Simulation summary

compound & symmetry & theory & calculated band gap with spin-orbit coupling [eV] \\
\hline
Ba$_2$MgZnBi$_4$ & I$\bar{4}$m2 & r2SCAN+rVV10 & 0.00 \\